Calculated properties

compound  symmetry  method  result
LaPd6Si3  P21/m  r2SCAN  volume of the unit cell 326.4 Å³; number of formula units Z 2
In$_{2}$Ga$_{3}$As$_{2}$Bi$_{3}$  Imm2  PBEsol  volume of the unit cell (20 atoms) 604.1 Å³